| Compound | Symmetry | Method | E_hull [meV atom⁻¹] | E_coh per atom [eV atom⁻¹] | ρ [g cm⁻³] |
|---|---|---|---|---|---|
| rhombohedral MoMg3H6 | R-3, no. 148 | DFT (r2SCAN) | 62 | 2.65 | 3.06 |
| cubic TcZrBa2O6 | Fm-3m, no. 225 | DFT (r2SCAN) | 0.0 | 6.32 | 6.65 |